Calculated properties

DFT (LDA) predicts that the (010) surface of Au6In3Sb2 in P21/c (11.3 Å film) has a work function φ of 4.52 eV.